Calculated properties

* Cl₅CoHgTl [#15]: r²SCAN+U+rVV10 shifted to the HSE06 gap refractive index in the long-wavelength limit 1.96, clamped-ion dielectric permittivity ε(∞) 3.84, index of refraction at 589 nm 2.03, birefringence in the long-wavelength limit 0.056, 589 nm birefringence 0.065, Abbe number 17
* chalcopyrite GaAs₀.₅P₀.₅ [#122]: strained cells' levels (r²SCAN, without spin-orbit coupling) DP constant for holes 2.0 eV
* MgV8O20 [Pm]: r²SCAN+U+rVV10 (remark: may be too low, without LO-TO splitting) phonon cut-off frequency ν_max 1088 cm-1
* CuGa₂Ir [#67]: DFT-r2SCAN L* 77, CIELAB a* 1, CIELAB b* (+ yellow, − blue) 0.00, C*ab 1